BaPbSi2O6 (space group Amm2); PBEsol; unit cell volume: 276.9 Å³; number of atoms in the cell: 20